Calculated properties

Ba2RhAuAs2 (P-6m2) | r2SCAN+rVV10 | elastic constant C11: 131 GPa | elastic constant C12: 71.6 GPa | elastic constant C13: 35.4 GPa | elastic constant C33: 95.0 GPa | elastic constant C44: 27.5 GPa
La6CN3F2 (C2/m) | r2SCAN | elastic constant C11: 168 GPa | elastic constant C12: 61.3 GPa | elastic constant C13: 69.0 GPa | elastic constant C22: 170 GPa | elastic constant C23: 70.6 GPa | elastic constant C33: 166 GPa
Hf3AuIn2 (P4/mmm) | r2SCAN | elastic constant C11: 186 GPa | elastic constant C12: 78.9 GPa | elastic constant C13: 89.6 GPa | elastic constant C33: 178 GPa | elastic constant C44: 81.5 GPa | elastic constant C66: 45.4 GPa
GaAl7O12 (R-3) | r2SCAN | elastic constant C11: 487 GPa | elastic constant C12: 167 GPa | elastic constant C13: 123 GPa | elastic constant C33: 485 GPa | elastic constant C44: 139 GPa | elastic constant C14: -21.7 GPa
Ba3Bi2F (Cmcm) | r2SCAN+rVV10 | elastic constant C44: 14.3 GPa | elastic constant C55: 16.5 GPa | elastic constant C66: 28.7 GPa
Mg4Ni2In3 (C2/m) | r2SCAN | elastic constant C44: 54.8 GPa | elastic constant C55: 18.7 GPa | elastic constant C66: 39.9 GPa | elastic constant C15: -7.3 GPa | elastic constant C25: 0.6 GPa | elastic constant C35: -6.6 GPa
Ca2NiTeO6 (P21/c) | r2SCAN+U | elastic constant C46: 1.1 GPa
La2PtAu2 (C2/m) | r2SCAN | elastic constant C44: 30.0 GPa | elastic constant C55: 31.5 GPa | elastic constant C66: 22.6 GPa | elastic constant C15: 15.4 GPa | elastic constant C25: 9.8 GPa | elastic constant C35: 10.0 GPa
VPd4Ag (Pmmm) | r2SCAN | elastic constant C44: 92.3 GPa | elastic constant C55: 34.3 GPa | elastic constant C66: 89.2 GPa
Sr6InCr(BO3)6 (R-3) | r2SCAN+U | elastic constant C15: 9.9 GPa
ScPd (Pm-3m) | r2SCAN | elastic constant C11: 167 GPa | elastic constant C12: 98.6 GPa | elastic constant C44: 43.4 GPa
V2SeS3 (Pm) | r2SCAN+rVV10 | elastic constant C46: -6.0 GPa
Ca8AuZn2 (C2/m) | r2SCAN | elastic constant C46: 3.3 GPa
Y6CoRh5 (Cmmm) | r2SCAN | elastic constant C11: 162 GPa | elastic constant C12: 79.3 GPa | elastic constant C13: 80.1 GPa | elastic constant C22: 162 GPa | elastic constant C23: 80.3 GPa | elastic constant C33: 170 GPa
HgCdSe2 (P3m1) | r2SCAN+rVV10 | elastic constant C11: 71.8 GPa | elastic constant C12: 47.8 GPa | elastic constant C13: 39.6 GPa | elastic constant C33: 82.4 GPa | elastic constant C44: 11.0 GPa | elastic constant C14: 0.3 GPa
Dy5Au2Bi (I4/mcm) | r2SCAN | elastic constant C11: 100 GPa | elastic constant C12: 51.0 GPa | elastic constant C13: 53.5 GPa | elastic constant C33: 89.4 GPa | elastic constant C44: 39.9 GPa | elastic constant C66: 16.7 GPa
AgAuSe4 (P2/c) | r2SCAN | elastic constant C46: -5.3 GPa
Mg3In2F8 (C2/m) | r2SCAN+rVV10 | elastic constant C44: 19.2 GPa | elastic constant C55: 10.3 GPa | elastic constant C66: 2.9 GPa | elastic constant C15: -0.3 GPa | elastic constant C25: -3.4 GPa | elastic constant C35: -17.3 GPa
ScMoAl2 (Immm) | r2SCAN | elastic constant C44: 80.2 GPa | elastic constant C55: 137 GPa | elastic constant C66: 91.2 GPa
Pd5Sn (Cmme) | r2SCAN | elastic constant C11: 248 GPa | elastic constant C12: 154 GPa | elastic constant C13: 122 GPa | elastic constant C22: 209 GPa | elastic constant C23: 164 GPa | elastic constant C33: 226 GPa
C16H20FeN14S2 (P-1) | r2SCAN+rVV10 | elastic constant C44: 14.2 GPa | elastic constant C55: 15.3 GPa | elastic constant C66: 7.6 GPa | elastic constant C14: 2.2 GPa | elastic constant C15: 1.2 GPa | elastic constant C16: -2.0 GPa
FePdTe4 (P2/m) | r2SCAN+rVV10 | elastic constant C46: -9.0 GPa
wittichenite (BiCu3S3) | r2SCAN | elastic constant C11: 60.2 GPa | elastic constant C12: 34.9 GPa | elastic constant C13: 39.6 GPa | elastic constant C22: 39.0 GPa | elastic constant C23: 43.4 GPa | elastic constant C33: 95.9 GPa
RhRuTe4 (P21/c) | r2SCAN | elastic constant C44: 56.7 GPa | elastic constant C55: 58.9 GPa | elastic constant C66: 57.5 GPa | elastic constant C15: -1.8 GPa | elastic constant C25: -1.7 GPa | elastic constant C35: 1.6 GPa
SrMg2Ir4Si4 (I-42m) | r2SCAN | elastic constant C11: 233 GPa | elastic constant C12: 78.6 GPa | elastic constant C13: 117 GPa | elastic constant C33: 268 GPa | elastic constant C44: 66.0 GPa | elastic constant C66: 50.8 GPa
LaAuCd (P-62m) | r2SCAN | elastic constant C11: 102 GPa | elastic constant C12: 55.2 GPa | elastic constant C13: 65.6 GPa | elastic constant C33: 86.7 GPa | elastic constant C44: 32.3 GPa
CaSc2Pd4Zn (R-3m) | r2SCAN | elastic constant C11: 145 GPa | elastic constant C12: 81.4 GPa | elastic constant C13: 51.7 GPa | elastic constant C33: 53.6 GPa | elastic constant C44: 23.1 GPa | elastic constant C14: -5.1 GPa
Ag8In3 (C2/m) | r2SCAN | elastic constant C46: -0.2 GPa
GdRuC2 (Cmcm) | r2SCAN | elastic constant C11: 436 GPa | elastic constant C12: 93.1 GPa | elastic constant C13: 134 GPa | elastic constant C22: 294 GPa | elastic constant C23: 59.6 GPa | elastic constant C33: 324 GPa
HfTiMo4 (F-43m) | r2SCAN | elastic constant C11: 282 GPa | elastic constant C12: 165 GPa | elastic constant C44: 77.0 GPa
RhSi3P3 (P1) | r2SCAN | elastic constant C45: -12.9 GPa | elastic constant C46: 12.4 GPa | elastic constant C56: 11.3 GPa
Ba3Sr2Pt (Immm) | r2SCAN | elastic constant C11: 26.9 GPa | elastic constant C12: 8.9 GPa | elastic constant C13: 3.7 GPa | elastic constant C22: 29.4 GPa | elastic constant C23: 8.4 GPa | elastic constant C33: 23.9 GPa